At the dielectric-dependent PBE0 level, an a-Be2Y2O5 gate dielectric on 4H-SiC (remark: a learned potential made the glass) shows a calculated forbidden gap width of the dielectric of 6.579 eV.
According to dielectric-dependent PBE0, an a-Al0.8Sc0.2O1.5 gate dielectric on gallium nitride (remark: a learned potential made the glass) has a calculated forbidden gap width of the dielectric of 6.982 eV.
At the dielectric-dependent PBE0 level, an a-Ba2La2O5 gate dielectric on 4H-SiC (remark: a learned potential made the glass) shows a calculated forbidden gap width of the dielectric of 4.25 eV.
According to dielectric-dependent PBE0, an a-Hf0.8Si0.2O2 gate dielectric on SiGe (remark: a learned potential made the glass; this method failed its lab check) has a calculated forbidden gap width of the dielectric of 6.599 eV.
At the dielectric-dependent PBE0 level, an a-Ge0.6Mg0.4O1.37N0.15 gate dielectric on SiGe3 (remark: a learned potential made the glass; this method failed its lab check) shows a calculated forbidden gap width of the dielectric of 5.500 eV.
At the dielectric-dependent PBE0 level, an a-Ho0.7Ta0.3O1.8 gate dielectric on gallium nitride (remark: a learned potential made the glass; 4f levels left out) shows a calculated forbidden gap width of the dielectric of 6.047 eV.
According to dielectric-dependent PBE0, an a-Nd0.9La0.1O1.5 gate dielectric on 4H-SiC (remark: a learned potential made the glass; 4f levels left out) has a calculated forbidden gap width of the dielectric of 4.944 eV.
At the dielectric-dependent PBE0 level, an a-Zr0.9La0.1O1.95 gate dielectric on gallium nitride (remark: a learned potential made the glass) shows a calculated forbidden gap width of the dielectric of 5.564 eV.
According to dielectric-dependent PBE0, an a-Zr0.7Si0.3O1.71N0.19 gate dielectric on gallium nitride (remark: a learned potential made the glass) has a calculated forbidden gap width of the dielectric of 5.682 eV.
At the dielectric-dependent PBE0 level, an a-Zr0.6Y0.4O1.8 gate dielectric on single-layer molybdenum disulfide (remark: a learned potential made the glass; this method failed its lab check) shows a calculated forbidden gap width of the dielectric of 5.691 eV.
According to dielectric-dependent PBE0, an a-Ho0.7Si0.3O1.65 gate dielectric on gallium nitride (remark: a learned potential made the glass; 4f levels left out) has a calculated forbidden gap width of the dielectric of 6.363 eV.